When Fe2CoGa [F-43m] is calculated with DFT (PBEsol), the cell volume (Z = 4) is 179.1 Å³.